Computed values

Mo3Ta2 [C2/m]; SCAN; conventional cell volume (Z = 2): 162.7 Å³; volume per atom: 16.27 Å³
TlF (thallium monofluoride) [Pbcm]; r2SCAN+rVV10; conventional cell volume (Z = 4): 163.6 Å³